Computed values

r²SCAN, quasi-harmonic to first order, at constant pressure, with the electrons' part, if any gives Sc2MoSi2 [P4/mbm] a heat capacity at constant pressure at 300 K by r2SCAN of 113.0 J/(mol K).

r²SCAN, quasi-harmonic to first order, at constant pressure, with the electrons' part, if any predicts that Sc5Pd2Ga5 [Immm] has a heat capacity at constant pressure at 300 K by r2SCAN of 295 J/(mol K).